Crystal & Space group & Method & E$_{f}$ [eV/atom] \\
\hline
CdLaAg$_{2}$ & R$\bar{3}$m & DFT-PBEsol & -0.26 \\